Calculated properties

r²SCAN predicts that ScAgSn [P-62m, No. 189] has a field gradient Vzz (Sc) of 1.48 ×10²¹ V/m², a field gradient's asymmetry (Sc) of 0.77, a quadrupole coupling size (Sc) of 7.89 MHz, a highest NQR line (Sc) of 1.58 MHz, a field gradient Vzz (Ag) of -0.51 ×10²¹ V/m² and a field gradient's asymmetry (Ag) of 0.52.
r²SCAN gives the (100) surface of Hf3ZrN2 [C2/m] a surface energy of 2.3 J/m2.
r²SCAN+U and HSE06 predicts that TaV2O6 [P1, No. 1] has an electronic permittivity of 5.08, an ionic permittivity of 11.4, a refractive index of 2.25, a birefringence of 0.165, a reflectance below the gap of 0.149 and an electronic polarisability of 14.1 Å³ per formula unit.
r²SCAN gives CuF3 [P6322] a field gradient Vzz (Cu) of -0.027 ×10²¹ V/m², a field gradient's asymmetry (Cu) of 0.00, a quadrupole coupling size (Cu) of 0.145 MHz, a highest NQR line (Cu) of 0.073 MHz, a field gradient Vzz (F) of 20.2 ×10²¹ V/m² and a field gradient's asymmetry (F) of 0.39.
r²SCAN predicts that the (001) surface of V7Cr [I4/mmm] (ending in 2 V over VCr) has a work function of 3.5 eV.
r²SCAN+rVV10 gives Rb2SnTeSe2 [P-1, No. 2] an energy above hull of 5 meV/atom, a cohesive energy of 3.16 eV/atom, a density of 4.19 g/cm³ and a formation energy with spin-orbit coupling of -0.984 eV/atom.
HSE predicts that Rb3LiU3S8 [R-3m, No. 166] has a theoretical band gap of 2.4 eV.
LDA predicts that CO [Fm-3m, No. 225] has a shear modulus (Hill average) of 112.5 GPa, a Young's modulus (Hill average) of 285.2 GPa, an energy relative to the P213 structure of 2346 meV/atom, a Poisson's ratio (Hill average) of 0.268, a longitudinal speed of sound in a polycrystal of 10.54 km/s and a transverse speed of sound in a polycrystal of 5.935 km/s.
HSE predicts that Ba2Pb [Fm-3m] has a theoretical least direct gap of 0.48 eV, a density of 5.21 g/cm³ and an energy above competing phases of 52 meV/atom.
r²SCAN predicts that MnRhPdGe [I-4m2, No. 119] has a volume of 14 Å³/atom.
r²SCAN gives FeCoIrZn [F-43m, No. 216] a unscreened plasma energy of free electrons of 5.13 eV, a lowest plasmon of 15.42 eV, a sunlight absorbed by an opaque piece of 41 %, a daylight through a 10 nm film of 12 % and a mean interband ε2 from 800 to 2500 nm of 17.
r²SCAN+rVV10 gives Li2BaSiSe4 [I-42m, No. 121] (temp. 300 K) a lattice thermal conductivity (a) of 3.1 W/(m K), a lattice thermal conductivity (b) of 3.1 W/(m K) and a lattice thermal conductivity (c) of 2.7 W/(m K).